DFT results

Sn2Ge3Se2Te2S (space group Cm) by MS1 (remark: doubtful: it includes the strain energy of another functional's geometry) → energy of mixing from Sn2Ge3Se2Te3 and Sn2Ge3Se2S3 in the Cm structure 21.56 meV/atom